Simulation summary

r2SCAN gives kilchoanite (tricalcium disilicate) a static dielectric constant ε_0 of 8.
r2SCAN gives KYO2 (R-3m) a static dielectric constant ε_0 of 13.
r2SCAN predicts that Sr3GaN3 (P63/m, no. 176) has a static dielectric constant ε_0 of 14.
r2SCAN predicts that NaHClBr (Cm, no. 8) (-0.75% biaxial strain parallel to (100)) has a static dielectric constant ε_0 of 7.
PBEsol gives MgZnSnO4 (Imma, no. 74) a static dielectric constant ε_0 of 10.
PBEsol predicts that CsCaP (P4/nmm, no. 129) has a static dielectric constant ε_0 of 13.
r2SCAN and r2SCAN+rVV10 predicts that Al2TeSe4 (I4/m, no. 87) has a static dielectric constant ε_0 of 16.
r2SCAN gives Ca4BiAsO (I4mm, no. 107) a static dielectric constant ε_0 of 19.
PBEsol gives AgSbO2 (C2/c, no. 15) (in the unit cell of NaSbO2) (remark: doubtful) a static dielectric constant ε_0 of 26.
PBEsol predicts that MgIn2SeSTe2 (P1, no. 1) (remark: doubtful) has a static dielectric constant ε_0 of 11.
r2SCAN predicts that Tl3PO4 (thallium(I) orthophosphate) (P63, no. 173) has a static dielectric constant ε_0 of 13.
In the lab, CdGa2Se4 (I-4) shows a static permittivity of 8.2 (along c). r2SCAN and r2SCAN+rVV10 predicts that defect chalcopyrite cadmium gallium selenide has a static dielectric constant ε_0 of 10.